Computed values

Formula & Symmetry & System & Theory & Remark & Result \\
\hline
c-In$_{2}$O$_{3}$ & - & Sn$_{In}$–Hf$_{In}$ complex & HSE06 hybrid DFT & - & association energy (isolated defects minus complex) for Hf$_{In}^{•}$ + Sn$_{In}^{•}$ -> (Hf$_{In}$-Sn$_{In}$)$^{••}$ -0.32 eV \\
baddeleyite-type HfO$_{2}$ & - & F$_{O}$–Al$_{Hf}$ complex & HSE06 hybrid DFT & - & association energy (isolated defects minus complex) for E$_{F}$ at midgap 0.68 eV; association energy (isolated defects minus complex) for E$_{F}$ at the CBM 0.48 eV; association energy (isolated defects minus complex) for neutral defects 5.36 eV \\
Ge & - & Bi$_{Ge}$–B$_{Ge}$ complex & r2SCAN meta-GGA & - & association energy (isolated defects minus complex) for B$_{Ge}$′ + Bi$_{Ge}^{•}$ -> (B$_{Ge}$-Bi$_{Ge}$)$^{×}$ 0.42 eV \\
alpha-Al2O3 & R-3c & Hf on Al's site next to Zn on Al's site & HSE06 hybrid DFT & Hf_Al–Zn_Al(-2) is lower with its parts further apart; some electrons of Hf_Al(-2) may be the host's own & association energy (isolated defects minus complex) for E$_{F}$ at the CBM -0.17 eV \\